Simulation summary

DFT-r2SCAN run on Zr4Co3Rh (Pm, monoclinic) finished: d(log moment)/d(log volume) = 6.03, bulk modulus of elasticity = 129 GPa
DFT-r2SCAN run on Ti5In4 (I4/mmm, tetragonal) finished: d(log moment)/d(log volume) = 5.89, bulk modulus of elasticity = 95.8 GPa
DFT-r2SCAN run on Mn3RhIr12 (P4/mmm, tetragonal) finished: d(log moment)/d(log volume) = 1.24, bulk modulus of elasticity = 300 GPa
DFT-r2SCAN run on Ba3Rh2Au2 (C2/m, monoclinic) finished: d(log moment)/d(log volume) = 1.80, bulk modulus of elasticity = 39.6 GPa
r2SCAN+rVV10 run on Sr7CaN3 (P3m1) finished: d(log moment)/d(log volume) = -0.76, bulk modulus of elasticity = 26.5 GPa
r2SCAN+rVV10 run on BaSrBi (P4/nmm) finished: d(log moment)/d(log volume) = 0.07, bulk modulus of elasticity = 26.4 GPa